Computed values

Compound & Space group & System & Method & Result \\
\hline
GaSiTe$_4$ & I-4 & I on the Te site, site fraction 1/20 & HSE06 & density of states within about 0.4 eV of the Fermi level 0.549 states/eV per atom \\
Na2CuAlAs2 & Ibam & - & r²SCAN & nearest neighbours (Al–As) 2.50 Å; nearest neighbours (Cu–As) 2.57 Å; nearest neighbours (Na–As) 2.93 Å \\
CsRbK$_2$V$_2$O$_7$ & C2/m & - & r²SCAN & electrons per atom (filled shells, V 3d) 3.0; band centre from the valence band top (filled shells, V 3d) -2.58 eV; electrons per atom (filled shells, O 2p) 4.9; band centre from the valence band top (filled shells, O 2p) -1.55 eV \\
ZrNi$_2$Ga on Ge (111) & - & - & r²SCAN & interface energy -0.61 J/m² \\